Simulation summary

1. GaRh₄Ge₃ [R3]: r2SCAN volume of the unit cell (hexagonal axes) 343.2 Å³, number of atoms in the cell 24
2. AuCs₂Cl [R3m]: PET-MAD-S 1.6 (machine-learned potential) volume of the unit cell (hexagonal axes) 530.9 Å³, number of atoms in the cell 12
3. WMo2CrN4 [P-3m1]: SevenNet-0 (machine-learned potential) volume of the unit cell 79.05 Å³, number of atoms in the cell 8, volume per atom 9.881 Å³
4. B₃P₂Sb [P4̄m2]: LDA volume of the unit cell 158.7 Å³, number of formula units Z 2, volume per atom 13.23 Å³
5. Pb₄BeSSe₄ [I4/m]: PBEsol volume of the unit cell 504.3 Å³, number of atoms in the cell 20
6. Zr₅TiN₆ [C2/m]: LDA volume of the unit cell 270.6 Å³, number of atoms in the cell 24
7. K2SbBr6 [P21/c]: r2SCAN+rVV10 volume of the unit cell (Z = 2) 581.6 Å³, volume per atom 32.31 Å³
8. TlRb₂CsCl₆ [R3]: r2SCAN+SOC volume of the unit cell (hexagonal axes, 30 atoms) 1123 Å³, volume per atom 37.43 Å³
9. Ni₂Pt₃Mn₂ [R3m]: PBEsol volume of the unit cell (hexagonal axes) 280.7 Å³, number of atoms in the cell 21
10. NbInOF₄ [C2]: r2SCAN+rVV10 volume of the unit cell (14 atoms) 218.5 Å³
11. TiGe [Cmcm]: TM volume of the unit cell (Z = 4) 125.7 Å³
12. Al₃Ga₂As₄Sb [R3m]: PET-OMAD-S (machine-learned potential) volume of the unit cell (hexagonal axes) 720.5 Å³, number of formula units Z 3
13. Al₂Cd₃La [P6/mmm]: PBEsol volume of the unit cell 132.0 Å³, number of formula units Z 1
14. NpCa₂Rb₃O₆ [C2/m]: r2SCAN volume of the unit cell (24 atoms) 411.4 Å³
15. V₂Mg₂I₃Br₅ [Cm]: r2SCAN+D3(BJ) (remark: not the ground state) volume of the unit cell (24 atoms) 697.7 Å³, volume per atom 29.07 Å³
16. NbAuBi [I4/mmm]: r2SCAN volume of the unit cell (12 atoms) 263.3 Å³
17. Zn₅Hg₂MgTe₈ [P3m1]: PBE volume of the unit cell 507.8 Å³, number of formula units Z 1
18. SnMgO₂ [P4/mmm]: MACE-MPA-0 (machine-learned potential) volume of the unit cell (Z = 1) 55.69 Å³
19. Ru3PtPdSi5 [P4mm]: MACE-MPA-0 (machine-learned potential) volume of the unit cell 133.6 Å³, number of formula units Z 1
20. HfGeSi2O8 [P3]: MACE-MPA-0 (machine-learned potential) volume of the unit cell 225.8 Å³, number of atoms in the cell 12
21. antifluorite dilithium sulfide: PET-MAD-S 1.6 (machine-learned potential) volume of the unit cell 184.1 Å³, number of formula units Z 4, volume per atom 15.34 Å³
22. ZrHf₂O₆ [P6̄2m]: r2SCAN volume of the unit cell 88.74 Å³, number of atoms in the cell 9
23. ZnHgI4 [P-4m2]: PET-OMat-S+D3(BJ) (machine-learned potential) volume of the unit cell 226.8 Å³, number of atoms in the cell 6
24. Ir₅TiSc₂B₂ [P4/mbm]: r2SCAN volume of the unit cell (Z = 2) 272.2 Å³, volume per atom 13.61 Å³